DFT results

r2SCAN+rVV10 run on SnGe3Se4 in Pmn21 finished: minimum germanium–selenium bond distance d_min = 2.51 Å, minimum tin–selenium bond distance d_min = 2.72 Å
r2SCAN+rVV10 run on C12H12N2O2S2Zn in Fdd2 finished: minimum hydrogen–carbon bond distance d_min = 1.08 Å, minimum carbon–oxygen bond distance d_min = 1.30 Å, minimum nitrogen–carbon bond distance d_min = 1.36 Å, minimum carbon–sulfur bond distance d_min = 1.73 Å, minimum zinc–oxygen bond distance d_min = 1.96 Å
DFT (r2SCAN) run on AuS2ScSeSn in Cmcm finished: minimum gold–sulfur bond distance d_min = 2.35 Å, minimum scandium–sulfur bond distance d_min = 2.62 Å, minimum scandium–selenium bond distance d_min = 2.66 Å, minimum tin–selenium bond distance d_min = 2.77 Å
DFT (r2SCAN) run on NpO4Tl in C2/c finished: minimum neptunium–oxygen bond distance d_min = 1.84 Å, minimum thallium–oxygen bond distance d_min = 2.68 Å